zirconia (001) [P4₂/nmc] grown on cobalt (101̄0) [P6₃/mmc] by r²SCAN+rVV10 (remark: this method missed its lab check) => out-of-plane static permittivity of the film's bulk crystal 18.1, bulk ε_∞ of the film material along the surface normal 4.73
lutetium oxide (110) [Ia3̄] grown on gold (110) [Fm3̄m] by r²SCAN+rVV10 (remark: this method missed its lab check) => out-of-plane static permittivity of the film's bulk crystal 11.8, bulk ε_∞ of the film material along the surface normal 3.94
Fm-3m MgO(100) on Fm-3m VN(100) by r²SCAN+rVV10 (remark: this method missed its lab check) => out-of-plane static permittivity of the film's bulk crystal 9.38, bulk ε_∞ of the film material along the surface normal 3.01